Sc4Ni2Tl5 intermetallic [P2/m]; r²SCAN; volume 21 Å³ per atom
C4H12BrP [P63mc]; r2SCAN+rVV10; E_hull 0.0 meV/atom; cohesive energy 3.84 eV per atom; density 1.40 g/cm3